Simulation summary

NbTeSe (R3m) | r²SCAN+rVV10 | magnetic moment on the niobium atom: 0.51 Bohr magnetons
Hf2ZrZnN (Cmcm) | DFT-r2SCAN | Hf 5d partial density of states at the Fermi level per eV per Hf atom: 1.02 | Zr 4d partial density of states at the Fermi level per eV per Zr atom: 0.72 | Zn 3d partial density of states at the Fermi level per eV per Zn atom: 0.035 | N 2p partial density of states at the Fermi level per eV per N atom: 0.046
Zr₂(PO₄)₃ (Pbcn) | DFT-HSE06 | calculated energy band gap: 0.0 eV
Na2Cu(CO3)(SO4) (P21/m) | r²SCAN+U | magnitude of the Cu quadrupole coupling constant: 90.7 MHz | maximum copper nuclear quadrupole resonance (NQR) frequency: 45.6 MHz | main component Vzz of the EFG tensor at C: 3.06 ×10²¹ V/m² | C quadrupolar asymmetry parameter ηQ: 0.34 | main component Vzz of the EFG tensor at S: -2.29 ×10²¹ V/m² | S quadrupolar asymmetry parameter ηQ: 0.84
InSn (P6₃/mmc) | MACE-MPA-0 (machine-learned potential) (remark: doubtful: it relaxed to a cell whose proportions differ from the given one's by over 8%) | volume per atom: 30 Å3/atom
Ca3Al2(SO4)(OH)2F8·2H2O (C2/c) | DFT-r2SCAN | bulk-to-shear modulus ratio: 2.06 | speed of sound (longitudinal): 6.31 km/s | transverse elastic wave velocity vt: 3.42 km/s | Debye sound velocity vD: 3.82 km/s | TD: 517 K | minimum phonon thermal conductivity: 1.5 W/(m K)
Zr3NbGa2C2 (P3m1) | DFT-PBEsol | ΔHf: -0.8 eV/atom
SrLuCuS₃ (Cmcm), nitrogen on the sulfur site (NS), 4c site (0, 0.93, 0.25), most favorable growth conditions for this defect | r²SCAN with HSE06 band edges (remark: further charges may be stable) | formation energy at the VBM for charge state +1: 3.96 eV | formation energy at the VBM for charge state 0: 3.12 eV | formation energy at the VBM for charge state -1: 3.59 eV
Hg₂TcO₂F₄ (C2/m) | DFT-HSE06 | size of the largest magnetic moment inside any technetium atomic sphere: 0.54 Bohr magnetons
InGa₃N₃As (Cm), +3% equibiaxial strain in (010) | DFT-r2SCAN | density of states N(E) averaged over approximately EF ± 0.2 eV: 0.080 states/eV per atom | strain energy: 20.97 meV/atom | mean in-plane normal stress in the tension-positive convention: 7.224 GPa
Y₂Te₃ (R3̄) | r²SCAN shifted to the HSE06 gap with spin–orbit coupling | ordinary refractive index at 589 nm: 3.55 | index of refraction for c-polarized light (589 nm): 3.53
C₂₄H₃₈Si₂ (P1̄) | r²SCAN+rVV10 | hole mass 10° off [011]: 25 m_0
Ag₅Li₃ (P4/mmm), P = 3 GPa | MN15-L (remark: doubtful: the run may have ended in a false, metastable or unconverged electronic or spin state) | density of states N(E) averaged over approximately EF ± 0.2 eV: 0.317 states/eV per atom
InAl5N6 (P3m1), -2% biaxial strain in the (0001) plane | DFT (LDA) | calculated Eg (direct): 1.257 eV
ZrSe2 on MoTe2 | r²SCAN+rVV10 with HSE06 band edges (remark: this method failed a lab check: barrier for holes) | ΔEv (MoTe₂ relative to ZrSe₂): 0.768 eV
MnCrNbO6 (P42nm) | r²SCAN+U | main component Vzz of the EFG tensor at Mn: -0.68 ×10²¹ V/m² | Mn quadrupolar asymmetry parameter ηQ: 0.04 | magnitude of the Mn quadrupole coupling constant: 5.45 MHz | maximum manganese nuclear quadrupole resonance (NQR) frequency: 1.63 MHz | main component Vzz of the EFG tensor at Cr: 0.77 ×10²¹ V/m² | Cr quadrupolar asymmetry parameter ηQ: 0.03
LaPdAu2 (Cmcm) | DFT-r2SCAN | rigidity modulus: 26.1 GPa | E: 72.4 GPa | Poisson's ratio ν: 0.39 | density: 12.4 g cm⁻³ | bulk modulus B: 108 GPa | universal anisotropy index A^U: 0.51
BaRhAsF (P4/nmm) | DFT-r2SCAN | bulk elastic modulus: 72 GPa
Fe₆O₇F₅ (P1) | r²SCAN+U | iron 3d occupation number per atom: 5.6 | mean energy of the filled iron 3d states measured from the valence band edge: -5.68 eV | oxygen 2p occupation number per atom: 5.1 | mean energy of the filled oxygen 2p states measured from the valence band edge: -2.49 eV | fluorine 2p occupation number per atom: 5.7 | mean energy of the filled fluorine 2p states measured from the valence band edge: -4.72 eV
CuHfNS (R3̄m) | DFT-r2SCAN | C11: 240 GPa | C12: 141 GPa | C13: 96.4 GPa | C33: 234 GPa | C44: 70.6 GPa | C14: -11.3 GPa
magnesium in gold | DFT-r2SCAN | concentration coefficient of the stacking fault energy (SFE): -0.669 mJ/m² per at.% | pure-metal stacking-fault energy: 32.428 mJ/m² | solute-induced volume change ΔV per solute atom: -0.884 Å3
Zr₆Sn₂C (Fm3̄m) | DFT-r2SCAN | Zr–C nearest-neighbor distance: 2.29 Å | Zr–Sn nearest-neighbor distance: 3.20 Å
KPbGaF6 (P312) | DFT-r2SCAN | density of states effective mass for electrons: 1.2 m_0 | conduction-band effective DOS at 300 K: 3.4e+19 cm⁻³ | E_CB2 − E_CB1: 2.38 eV | effective mass (holes): 7.3 m_0 | density-of-states mass md* for holes: 11 m_0 | effective DOS Nv (T = 300 K): 9.7e+20 cm⁻³
KTb₂CuS₄ (Cmcm) | DFT-r2SCAN | a-axis electron effective mass: 0.31 m_0 | conduction-band effective mass along b: 0.95 m_0 | electron m* (∥ c): 2.7 m_0